{"compound": "AgCu2F8", "space_group": "No. 14", "method": "r2SCAN", "magnetic moment [μB/atom]": 0.00}
{"compound": "La3WO6(BO3)", "space_group": "No. 173", "method": "r2SCAN", "largest longitudinal e [C/m²]": 2.93, "largest longitudinal g [mV m/N]": 85.8}